Simulation summary

Calculations on MgNi4O8 [R-3m] (start: r²SCAN) with G₀W₀@r²SCAN yield a splitting of the conduction edge between the spins by G0W0 from r2SCAN of 0.00 eV and a splitting of the valence edge between the spins by G0W0 from r2SCAN of 0.00 eV.